DFT results

NbTi2Ni2Si3 (Pm, #6) by LAK => unit cell volume (Z = 1) 115.0 Å³
MnVCo6Ga4 (C2/m) by DFT (r2SCAN) (remark: doubtful) => unit cell volume (24 atoms) 280.5 Å³
ScB2N3 (Cmcm) by rev-vdW-DF2 => unit cell volume 228.4 Å³, number of atoms in the cell 24, volume per atom 9.515 Å³
Na3PO4 (Pnma, #62) by DFT (r2SCAN) => unit cell volume (32 atoms) 404.5 Å³
Ag5Si2Te7 (Cc, #9) by r2SCAN+rVV10 => unit cell volume 1667 Å³, number of formula units Z 4
OsSbTe (P21/c) by DFT (r2SCAN) => unit cell volume (Z = 4) 269.7 Å³
InNiF3 (Pm-3m, #221) by PET-OMat-S (machine-learned potential) => unit cell volume (Z = 1) 70.83 Å³
Cu by GFN1-xTB (tight binding) => unit cell volume (4 atoms) 55.92 Å³
Cs2Ti6O6N3 (P-3, #147) by DFT (r2SCAN) => unit cell volume (Z = 1) 343.4 Å³
InGaY2N4 (P-42m, #111) by WC => unit cell volume 124.7 Å³, number of atoms in the cell 8, volume per atom 15.59 Å³
C6H5BrN2 (P-1, #2) by r2SCAN+D3(BJ) => unit cell volume 338.9 Å³, number of formula units Z 2
rutile-type CaBr2 (P42/mnm, #136) by SevenNet-l3i5 (machine-learned potential) => unit cell volume (6 atoms) 207.4 Å³